DFT results

We ran GGA-PBEsol on AsReV (space group P4/nmm, tetragonal) and found that its unit cell volume is 90.59 Å³, its number of formula units Z is 2 and its volume per atom is 15.10 Å³.
We ran r2SCAN+rVV10 on BiO₅Sc₂ (space group Immm, orthorhombic) and found that its unit cell volume (16 atoms) is 221.3 Å³.
When GdCdAlTiO6 (space group P-1) is calculated with r2SCAN+U, the unit cell volume is 214.4 Å³ and the number of formula units Z is 2.
When O₁₃Th₅Y₂ (space group P1, triclinic) is calculated with r²SCAN, the unit cell volume is 300.0 Å³ and the number of atoms in the cell is 20.
We ran MACE-MPA-0 (machine-learned potential) on Ba₂BiO₂ScTe₃ (space group Cm, monoclinic) and found that its unit cell volume (18 atoms) is 526.6 Å³.
We ran r²SCAN on Al₄MgSr (space group Cmmm, orthorhombic) and found that its unit cell volume is 269.2 Å³, its number of formula units Z is 2 and its volume per atom is 22.43 Å³.
We ran r²SCAN on C₆NbTa₂W₃ (space group Cm, monoclinic) and found that its unit cell volume is 263.6 Å³, its number of atoms in the cell is 24 and its volume per atom is 10.98 Å³.
When Hg₅S₂Se₃ (space group Imm2, orthorhombic) is calculated with Stillinger-Weber (force field), the unit cell volume is 537.7 Å³ and the number of formula units Z is 2.
We ran r²SCAN on Y4ZnN2S (space group P-6m2) and found that its unit cell volume is 150.4 Å³ and its number of atoms in the cell is 8.
We ran MACE-MPA-0 (machine-learned potential) on Pb2SiGeO8 (space group Pm) and found that its unit cell volume is 140.0 Å³ and its number of formula units Z is 1.
When Al₃FeNbSc (space group P6₃mc, hexagonal) is calculated with r²SCAN, the unit cell volume (12 atoms) is 192.8 Å³.
We ran WC on BFe₆Ge₂ (space group P-62m, hexagonal) and found that its unit cell volume (9 atoms) is 100.3 Å³.
We ran GGA-PBE on Au₂BaO₄Pb (space group C2/m, monoclinic) and found that its unit cell volume (16 atoms) is 323.6 Å³.
We ran vdW-DF2 on Al₈GaInN₄P₆ (space group Cm, monoclinic) and found that its unit cell volume (40 atoms) is 716.6 Å³.
When HfNbCN (space group I41md) is calculated with r²SCAN, the unit cell volume (16 atoms) is 184.6 Å³.
When CoMn₂Sn (space group F-43m, cubic) is calculated with GGA-PBEsol (remark: doubtful), the unit cell volume is 207.2 Å³, the number of formula units Z is 4 and the volume per atom is 12.95 Å³.
When Cl₂CsLi (space group P4/nmm, tetragonal) is calculated with optB86b-vdW, the unit cell volume is 221.4 Å³ and the number of formula units Z is 2.
We ran GGA-PBEsol on Ge₂SiSnTe₈ (space group P-4, tetragonal) and found that its unit cell volume (12 atoms) is 398.1 Å³.
We ran rev-vdW-DF2 on SSe₃SnV (space group P3m1, trigonal) and found that its unit cell volume (Z = 1) is 135.0 Å³ and its volume per atom is 22.50 Å³.
When wurtzite ZnTe (space group P63mc) is calculated with SCAN, the unit cell volume (4 atoms) is 112.5 Å³.
When Cu₅Ni₂Pd (space group I4/mmm, tetragonal) is calculated with GGA-PBEsol, the unit cell volume (16 atoms) is 183.8 Å³ and the volume per atom is 11.49 Å³.
We ran r²SCAN on PmUSn3 (space group Pmma) and found that its unit cell volume is 553.8 Å³ and its number of formula units Z is 4.
We ran MACE-MPA-0 (machine-learned potential) on PbSe₆Zn₅ (space group P3m1, trigonal) and found that its unit cell volume (Z = 1) is 311.4 Å³.
When Ca₂S₄Si (space group P2₁/m, monoclinic) is calculated with GGA-PBEsol, the unit cell volume is 300.9 Å³, the number of formula units Z is 2 and the volume per atom is 21.49 Å³.